With r²SCAN, we obtain for Ca2MgZn6 in P-3m1 an interband ε2 (0.5 eV) of 146, an interband ε2 (0.75 eV) of 99, an interband ε2 (1 eV) of 57, an interband ε2 (1.25 eV) of 34, an interband ε2 (1.5 eV) of 20 and an interband ε2 (2 eV) of 9.6. Calculations on TiTa2Al in P4/mmm with r²SCAN yield an interband ε2 (3 eV) of 20 and an interband ε2 (5 eV) of 7.9. With r²SCAN, we obtain for ZrCoPtIn in F-43m an interband ε2 (0.5 eV) of 5.1, an interband ε2 (0.75 eV) of 4.9, an interband ε2 (1 eV) of 18, an interband ε2 (1.25 eV) of 27, an interband ε2 (1.5 eV) of 20 and an interband ε2 (2 eV) of 17. Calculations on Mn4CoIrSi2 in P-4m2 with r²SCAN yield an interband ε2 (0.5 eV) of 32, an interband ε2 (0.75 eV) of 28, an interband ε2 (1 eV) of 22, an interband ε2 (1.25 eV) of 23, an interband ε2 (1.5 eV) of 25 and an interband ε2 (2 eV) of 19. Calculations on Rh2PtZn8 in Immm with r²SCAN yield an interband ε2 (3 eV) of 8.6 and an interband ε2 (5 eV) of 8.8. With r²SCAN, we obtain for Ir2NbGa in I4/mmm an interband ε2 (0.5 eV) of 31, an interband ε2 (0.75 eV) of 30, an interband ε2 (1 eV) of 26, an interband ε2 (1.25 eV) of 25, an interband ε2 (1.5 eV) of 26 and an interband ε2 (2 eV) of 23. With r²SCAN, we obtain for Ag7S2F2 in C2/m an interband ε2 (0.5 eV) of 0.09, an interband ε2 (0.75 eV) of 0.32, an interband ε2 (1 eV) of 2.1, an interband ε2 (1.25 eV) of 3.6, an interband ε2 (1.5 eV) of 5.0 and an interband ε2 (2 eV) of 3.2. Calculations on VNi5In in P4/mmm with r²SCAN yield an interband ε2 (3 eV) of 14 and an interband ε2 (5 eV) of 6.4. Calculations on Ca2RhAg in P4/mmm with r²SCAN yield an interband ε2 (0.5 eV) of 75, an interband ε2 (0.75 eV) of 68, an interband ε2 (1 eV) of 42, an interband ε2 (1.25 eV) of 29, an interband ε2 (1.5 eV) of 15 and an interband ε2 (2 eV) of 9.7. With r²SCAN, we obtain for Nb2Co2Ir in P4/mbm an interband ε2 (3 eV) of 30 and an interband ε2 (5 eV) of 12. With r²SCAN, we obtain for ScZn4Ga2 in Cmmm an interband ε2 (0.5 eV) of 43, an interband ε2 (0.75 eV) of 39, an interband ε2 (1 eV) of 34, an interband ε2 (1.25 eV) of 39, an interband ε2 (1.5 eV) of 32 and an interband ε2 (2 eV) of 29. Calculations on ScHfZn3 in Cmcm with r²SCAN yield an interband ε2 (0.5 eV) of 81, an interband ε2 (0.75 eV) of 56, an interband ε2 (1 eV) of 33, an interband ε2 (1.25 eV) of 17, an interband ε2 (1.5 eV) of 17 and an interband ε2 (2 eV) of 12. Calculations on TmRhIn in P-62m with r²SCAN yield an interband ε2 (3 eV) of 13 and an interband ε2 (5 eV) of 7.1. Calculations on YRuRh2C in P4/mmm with r²SCAN yield an interband ε2 (0.5 eV) of 16, an interband ε2 (0.75 eV) of 15, an interband ε2 (1 eV) of 19, an interband ε2 (1.25 eV) of 18, an interband ε2 (1.5 eV) of 20 and an interband ε2 (2 eV) of 25. Calculations on Ba2Ag3ZnSn4 in P-4m2 with r²SCAN yield an interband ε2 (3 eV) of 11 and an interband ε2 (5 eV) of 5.4. Calculations on Ti2Zn2Al7 in C2/m with r²SCAN yield an interband ε2 (0.5 eV) of 47, an interband ε2 (0.75 eV) of 45, an interband ε2 (1 eV) of 37, an interband ε2 (1.25 eV) of 33, an interband ε2 (1.5 eV) of 37 and an interband ε2 (2 eV) of 25.